Simulation summary

cubic LaAuF6 [Fm-3m, No. 225] / DFT-PBEsol (remark: doubtful) / cell volume V: 680.8 Å³ / number of formula units Z: 4 / volume per atom: 21.28 Å³
orthorhombic Al2B4N3P3 [Amm2, No. 38] / PBE+D3(BJ) / volume of the unit cell (24 atoms): 320.2 Å³
CoAuPb4 [I422] / DFT (LDA) / cell volume V: 266.9 Å³ / number of formula units Z: 2
westerveldite (FeAs) / PET-OMat-S (machine-learned potential) / volume of the conventional unit cell (Z = 4): 106.9 Å³
marcasite-type FeSe2 [Pnnm, No. 58] / DFT (LDA) / cell volume (Z = 2): 93.00 Å³
hexagonal V2W3N5 [P-6m2, No. 187] / SCAN / unit cell volume: 95.21 Å³ / number of atoms in the cell: 10
orthorhombic Cu3AlP2 [Pmm2, No. 25] / r2SCAN+rVV10 / conventional cell volume: 1104 Å³ / number of atoms in the cell: 72 / volume per atom: 15.34 Å³
hexagonal ScZrN [P-6m2, No. 187] / MS-PBEl / unit-cell volume (6 atoms): 96.49 Å³
trigonal Mg3Pt2ZnSi2 [P3m1, No. 156] / DFT (LDA) / volume of the unit cell: 126.7 Å³ / number of formula units Z: 1 / volume per atom: 15.84 Å³
tetragonal KSrI3 [P4/mbm, No. 127] / DFT-r2SCAN / unit cell volume: 489.1 Å³ / number of atoms in the cell: 10
InS [Pnnm] / DFT (LDA) (remark: doubtful: it relaxed to a cell whose proportions differ from the given one's by over 8%) / unit cell volume (Z = 4): 177.6 Å³ / volume per atom: 22.20 Å³
monoclinic Ag2Se3Mo3O16 [C2, No. 5] / SevenNet-l3i5 (machine-learned potential) / volume of the conventional unit cell: 727.6 Å³ / number of atoms in the cell: 48
orthorhombic HfW3O8 [Immm, No. 71] / DFT-PBE / conventional cell volume (Z = 2): 281.7 Å³
tetragonal CuIn2AsSe2 [I-4m2, No. 119] / DFT-r2SCAN / volume of the conventional unit cell: 310.6 Å³ / number of formula units Z: 2 / volume per atom: 25.89 Å³
cubic RbTaF3 [Pm-3m, No. 221] / DFT-HSE06 / volume of the conventional unit cell (Z = 1): 80.35 Å³
Hf2Bi2N [I4/mmm] / vdW-DF-cx / unit cell volume (Z = 2): 244.8 Å³
orthorhombic LiFePO4 [Fdd2, No. 43] / PET-OMat-S (machine-learned potential) / unit cell volume (Z = 8): 602.1 Å³
Mg15Hf16OsN32 [P-4m2] / r2SCANh / unit cell volume (64 atoms): 705.9 Å³
orthorhombic SrEu2HgSe4 [Cmmm, No. 65] / r2SCAN+rVV10 / volume of the conventional unit cell: 449.1 Å³ / number of atoms in the cell: 16
tetragonal TiRhCoAl [P4mm, No. 99] / MACE-MPA-0 (machine-learned potential) / unit cell volume (Z = 1): 53.52 Å³
trigonal Ni2Pd [P-3m1, No. 164] / r2SCAN+rVV10 / unit cell volume (3 atoms): 36.33 Å³ / volume per atom: 12.11 Å³
trigonal CaAl2H2 [P-3m1, No. 164] / DFT-r2SCAN / cell volume (Z = 1): 76.70 Å³ / volume per atom: 15.34 Å³
In3Ga3As2P3Sb [Pm] / DFT-PBE / volume of the unit cell: 312.7 Å³ / number of atoms in the cell: 12 / volume per atom: 26.05 Å³
rhombohedral RbLi2YCl6 [R-3, No. 148] / MACE-MPA-0+D3(BJ) (machine-learned potential) / cell volume V (hexagonal axes): 853.9 Å³ / number of formula units Z: 3